At the r2SCAN+D4 level, trigonal PtGaTe3Cl in P-3m1, #164 shows a unit cell volume (Z = 2) of 344.6 Å³.
At the r2SCAN level, tetragonal Ba2TiVO6 in I4mm, #107 shows a unit-cell volume (Z = 2) of 256.0 Å³.
According to PET-OMat-S (machine-learned potential), Hf4C3N in Pm-3m has a volume of the conventional unit cell of 98.44 Å³ and a number of formula units Z of 1.
According to r2SCAN, Li2ZnCl4 in Fd-3m has a unit cell volume (56 atoms) of 1098 Å³.